Calculated properties

* CaMoNiP2 (calcium molybdenum nickel phosphide) in I-4m2, No. 119: DFT (r2SCAN) interband part of Im ε(ω) at a photon energy of 0.5 eV 20, interband part of Im ε(ω) at a photon energy of 0.75 eV 19, interband part of Im ε(ω) at a photon energy of 1 eV 18, interband part of Im ε(ω) at a photon energy of 1.25 eV 18, interband part of Im ε(ω) at a photon energy of 1.5 eV 16, interband part of Im ε(ω) at a photon energy of 2 eV 16
* Ba2Ni2Si (barium nickel silicide) in R-3m, No. 166: r2SCAN+rVV10 interband part of Im ε(ω) at a photon energy of 3 eV 8.0, interband part of Im ε(ω) at a photon energy of 5 eV 4.3
* Ca2Pd4AuSb3 (calcium palladium gold antimonide) in P-4m2, No. 115: DFT (r2SCAN) interband part of Im ε(ω) at a photon energy of 0.5 eV 54, interband part of Im ε(ω) at a photon energy of 0.75 eV 31, interband part of Im ε(ω) at a photon energy of 1 eV 25, interband part of Im ε(ω) at a photon energy of 1.25 eV 18, interband part of Im ε(ω) at a photon energy of 1.5 eV 18, interband part of Im ε(ω) at a photon energy of 2 eV 9.2
* YAgIn intermetallic in Pnma, No. 62: DFT (r2SCAN) interband part of Im ε(ω) at a photon energy of 3 eV 9.3, interband part of Im ε(ω) at a photon energy of 5 eV 7.8
* ZnGaSnSb3 in Imm2: r2SCAN+rVV10 interband part of Im ε(ω) at a photon energy of 0.5 eV 2.3, interband part of Im ε(ω) at a photon energy of 0.75 eV 2.9, interband part of Im ε(ω) at a photon energy of 1 eV 4.8, interband part of Im ε(ω) at a photon energy of 1.25 eV 9.8, interband part of Im ε(ω) at a photon energy of 1.5 eV 13, interband part of Im ε(ω) at a photon energy of 2 eV 12
* Ta2VRu in Fm-3m: DFT (r2SCAN) interband part of Im ε(ω) at a photon energy of 3 eV 21, interband part of Im ε(ω) at a photon energy of 5 eV 13
* NbMnFeGe (niobium manganese iron germanide) in F-43m, No. 216: DFT (r2SCAN) interband part of Im ε(ω) at a photon energy of 0.5 eV 66, interband part of Im ε(ω) at a photon energy of 0.75 eV 48, interband part of Im ε(ω) at a photon energy of 1 eV 35, interband part of Im ε(ω) at a photon energy of 1.25 eV 30, interband part of Im ε(ω) at a photon energy of 1.5 eV 28, interband part of Im ε(ω) at a photon energy of 2 eV 19
* Ca2Ag2Ga3 intermetallic in C2/m, No. 12: DFT (r2SCAN) interband part of Im ε(ω) at a photon energy of 0.5 eV 70, interband part of Im ε(ω) at a photon energy of 0.75 eV 56, interband part of Im ε(ω) at a photon energy of 1 eV 43, interband part of Im ε(ω) at a photon energy of 1.25 eV 30, interband part of Im ε(ω) at a photon energy of 1.5 eV 22, interband part of Im ε(ω) at a photon energy of 2 eV 18